Simulation summary

PdSr₄O₆ (space group R3̄c) by DFT-PBE => conventional cell volume (hexagonal axes) 1005 Å³, number of formula units Z 6